As1 Pd5 [C2/m] by DFT (r2SCAN) -> unscreened Drude plasma frequency ħω_p 3.55 eV, minimum principal-axis bare plasma energy ħω_p,min 3.38 eV, Q$_{LSP}$ (−ε′/ε″) at 633 nm 0.39, α$_s$ (opaque sample) 35 %, daylight transmittance of a 10 nm film 24 %, width of the hyperbolic region 0.00 eV
Ag2 Mg1 Pd1 [P4/mmm] by DFT (r2SCAN) -> unscreened Drude plasma frequency ħω_p 6.24 eV, minimum principal-axis bare plasma energy ħω_p,min 5.19 eV, lowest plasmon energy 7.82 eV, Q$_{LSP}$ (−ε′/ε″) at 633 nm 1.7, α$_s$ (opaque sample) 28 %, daylight transmittance of a 10 nm film 44 %
CuS2 [Pa-3] by r²SCAN+rVV10 -> unscreened Drude plasma frequency ħω_p 4.42 eV, lowest plasmon energy 1.90 eV, transparency bandwidth above the plasmon resonance 0.00 eV, α$_s$ (opaque sample) 53 %, daylight transmittance of a 10 nm film 85 %, average interband ε₂ between 800 and 2500 nm 8.8
Co1 S4 Ti2 [Fd$\bar{3}$m] by DFT (r2SCAN) -> unscreened Drude plasma frequency ħω_p 1.37 eV, lowest plasmon energy 20.62 eV, α$_s$ (opaque sample) 67 %, daylight transmittance of a 10 nm film 53 %, average interband ε₂ between 800 and 2500 nm 11
Bi3 La8 Sb1 Te4 [R$\bar{3}$m] by r²SCAN+rVV10 -> unscreened Drude plasma frequency ħω_p 3.64 eV, minimum principal-axis bare plasma energy ħω_p,min 3.57 eV, lowest plasmon energy 1.18 eV, transparency bandwidth above the plasmon resonance 0.21 eV, α$_s$ (opaque sample) 62 %, daylight transmittance of a 10 nm film 48 %
Ba8 Cu3 In4 N5 [Immm] by r²SCAN+rVV10 -> unscreened Drude plasma frequency ħω_p 2.25 eV, minimum principal-axis bare plasma energy ħω_p,min 0.63 eV, lowest plasmon energy 8.82 eV, α$_s$ (opaque sample) 59 %, daylight transmittance of a 10 nm film 36 %, width of the hyperbolic region 0.59 eV
LaSc5Al3 [P63/mcm] by DFT (r2SCAN) -> unscreened Drude plasma frequency ħω_p 2.47 eV, minimum principal-axis bare plasma energy ħω_p,min 1.56 eV, lowest plasmon energy 13.29 eV, Q$_{LSP}$ (−ε′/ε″) at 633 nm 0.05, α$_s$ (opaque sample) 44 %, daylight transmittance of a 10 nm film 29 %
B1 Ge1 Nb3 [Cmcm] by DFT (r2SCAN) -> unscreened Drude plasma frequency ħω_p 2.93 eV, minimum principal-axis bare plasma energy ħω_p,min 2.79 eV, lowest plasmon energy 20.25 eV, α$_s$ (opaque sample) 44 %, daylight transmittance of a 10 nm film 24 %, width of the hyperbolic region 0.00 eV
N1 O2 Re1 Sr1 [Pmma] by DFT (r2SCAN) -> unscreened Drude plasma frequency ħω_p 4.15 eV, minimum principal-axis bare plasma energy ħω_p,min 1.87 eV, lowest plasmon energy 13.80 eV, α$_s$ (opaque sample) 51 %, width of the hyperbolic region 1.07 eV
Hf2 In1 Rh3 [P$\bar{3}$m1] by DFT (r2SCAN) -> unscreened Drude plasma frequency ħω_p 3.48 eV, minimum principal-axis bare plasma energy ħω_p,min 3.42 eV, lowest plasmon energy 14.30 eV, α$_s$ (opaque sample) 50 %, daylight transmittance of a 10 nm film 38 %, width of the hyperbolic region 0.00 eV
Ag2 Bi1 Ge1 Te4 [I$\bar{4}$2m] by r²SCAN+rVV10 -> unscreened Drude plasma frequency ħω_p 2.51 eV, minimum principal-axis bare plasma energy ħω_p,min 0.76 eV, lowest plasmon energy 13.51 eV, onset of interband transitions 0.58 eV, α$_s$ (opaque sample) 65 %, daylight transmittance of a 10 nm film 47 %
Ru1 Y3 Zn1 [Fmmm] by DFT (r2SCAN) -> unscreened Drude plasma frequency ħω_p 3.04 eV, minimum principal-axis bare plasma energy ħω_p,min 2.68 eV, lowest plasmon energy 12.61 eV, Q$_{LSP}$ (−ε′/ε″) at 633 nm 0.04, α$_s$ (opaque sample) 43 %, daylight transmittance of a 10 nm film 26 %
Ca1 Cu1 N1 [P4/mmm] by DFT (r2SCAN) -> unscreened Drude plasma frequency ħω_p 1.61 eV, minimum principal-axis bare plasma energy ħω_p,min 0.99 eV, lowest plasmon energy 5.01 eV, α$_s$ (opaque sample) 70 %, daylight transmittance of a 10 nm film 61 %, width of the hyperbolic region 0.00 eV
Au2 In4 Pt1 [P$\bar{1}$] by DFT (r2SCAN) -> unscreened Drude plasma frequency ħω_p 6.34 eV, minimum principal-axis bare plasma energy ħω_p,min 5.28 eV, lowest plasmon energy 10.03 eV, Q$_{LSP}$ (−ε′/ε″) at 633 nm 0.56, α$_s$ (opaque sample) 27 %, daylight transmittance of a 10 nm film 21 %
Zr3Ag [Pm-3n] by DFT (r2SCAN) -> unscreened Drude plasma frequency ħω_p 3.97 eV, lowest plasmon energy 15.45 eV, Q$_{LSP}$ (−ε′/ε″) at 633 nm 0.59, α$_s$ (opaque sample) 33 %, daylight transmittance of a 10 nm film 21 %, average interband ε₂ between 800 and 2500 nm 48
Ca2 Ge1 Ru2 Si1 [P4mm] by DFT (r2SCAN) -> unscreened Drude plasma frequency ħω_p 2.32 eV, minimum principal-axis bare plasma energy ħω_p,min 1.26 eV, lowest plasmon energy 16.20 eV, α$_s$ (opaque sample) 52 %, daylight transmittance of a 10 nm film 33 %, width of the hyperbolic region 0.08 eV
Au1 Ba3 Pt8 [R3m] by DFT (r2SCAN) -> unscreened Drude plasma frequency ħω_p 3.79 eV, minimum principal-axis bare plasma energy ħω_p,min 3.69 eV, lowest plasmon energy 11.64 eV, α$_s$ (opaque sample) 46 %, daylight transmittance of a 10 nm film 22 %, width of the hyperbolic region 0.00 eV
HfSnSb [P4/nmm] by DFT (r2SCAN) -> unscreened Drude plasma frequency ħω_p 4.60 eV, minimum principal-axis bare plasma energy ħω_p,min 2.57 eV, lowest plasmon energy 16.42 eV, α$_s$ (opaque sample) 49 %, daylight transmittance of a 10 nm film 26 %, width of the hyperbolic region 0.00 eV
Ag1 Pd6 W1 [P4/mmm] by DFT (r2SCAN) -> unscreened Drude plasma frequency ħω_p 3.28 eV, minimum principal-axis bare plasma energy ħω_p,min 1.60 eV, lowest plasmon energy 21.93 eV, Q$_{LSP}$ (−ε′/ε″) at 633 nm 0.14, α$_s$ (opaque sample) 35 %, daylight transmittance of a 10 nm film 11 %
Pd2 Sn1 Sr1 [Pnma] by DFT (r2SCAN) -> unscreened Drude plasma frequency ħω_p 3.40 eV, minimum principal-axis bare plasma energy ħω_p,min 2.73 eV, lowest plasmon energy 11.00 eV, α$_s$ (opaque sample) 46 %, daylight transmittance of a 10 nm film 27 %, width of the hyperbolic region 0.00 eV
Bi4 Ni2 Pd1 [C2/m] by DFT (r2SCAN) -> unscreened Drude plasma frequency ħω_p 4.64 eV, minimum principal-axis bare plasma energy ħω_p,min 3.32 eV, lowest plasmon energy 15.46 eV, Q$_{LSP}$ (−ε′/ε″) at 633 nm 0.45, α$_s$ (opaque sample) 33 %, daylight transmittance of a 10 nm film 23 %
Ge1 Ni4 Si3 Y2 [P$\bar{4}$m2] by DFT (r2SCAN) -> unscreened Drude plasma frequency ħω_p 4.95 eV, minimum principal-axis bare plasma energy ħω_p,min 3.99 eV, lowest plasmon energy 17.16 eV, Q$_{LSP}$ (−ε′/ε″) at 633 nm 0.20, α$_s$ (opaque sample) 42 %, daylight transmittance of a 10 nm film 39 %
Ba5 Ga5 Pb1 [P$\bar{6}$m2] by DFT (r2SCAN) -> unscreened Drude plasma frequency ħω_p 2.42 eV, minimum principal-axis bare plasma energy ħω_p,min 1.91 eV, lowest plasmon energy 10.02 eV, α$_s$ (opaque sample) 49 %, daylight transmittance of a 10 nm film 25 %, width of the hyperbolic region 0.00 eV
Ir3 Sc1 Zr2 [P$\bar{3}$m1] by DFT (r2SCAN) -> unscreened Drude plasma frequency ħω_p 6.28 eV, minimum principal-axis bare plasma energy ħω_p,min 6.23 eV, lowest plasmon energy 13.95 eV, Q$_{LSP}$ (−ε′/ε″) at 633 nm 0.24, α$_s$ (opaque sample) 40 %, daylight transmittance of a 10 nm film 46 %